First-principles data

Task: estimate the DFT (r2SCAN) result for Mg3Ni2Si [Fd-3m].
Answer: field gradient Vzz (Mg) -1.40 ×10²¹ V/m², field gradient's asymmetry (Mg) 0.35, quadrupole coupling size (Mg) 6.72 MHz, highest NQR line (Mg) 1.97 MHz, field gradient Vzz (Ni) -3.51 ×10²¹ V/m² and field gradient's asymmetry (Ni) 0.00

Task: estimate the r2SCAN+rVV10 result for CsHgN [C2/m].
Answer: field gradient Vzz (Cs) -5.66 ×10²¹ V/m², field gradient's asymmetry (Cs) 0.17, quadrupole coupling size (Cs) 0.470 MHz, highest NQR line (Cs) 0.100 MHz, field gradient Vzz (N) -6.69 ×10²¹ V/m² and field gradient's asymmetry (N) 1

Task: estimate the r2SCAN+rVV10 result for Cs2BaThS4 [P2/m].
Answer: field gradient Vzz (Ba) 9.86 ×10²¹ V/m², field gradient's asymmetry (Ba) 0.80, quadrupole coupling size (Ba) 56.3 MHz, highest NQR line (Ba) 31.0 MHz, field gradient Vzz (Th) 24.4 ×10²¹ V/m² and field gradient's asymmetry (Th) 0.74

Q: What does DFT (r2SCAN) give for EuPtGe3 [I4mm]?
A: The field gradient Vzz (Eu) is 1.83 ×10²¹ V/m², the field gradient's asymmetry (Eu) is 0.00, the quadrupole coupling size (Eu) is 40.1 MHz and the highest NQR line (Eu) is 12.0 MHz.